Calculated properties

formula; symmetry; theory; result
Au; Fm-3m; MS2; "unit cell volume (4 atoms) 67.66 Å³; volume per atom 16.91 Å³"
HfO4W; P4/mmm; RPBE; "unit cell volume 63.72 Å³; number of formula units Z 1; volume per atom 10.62 Å³"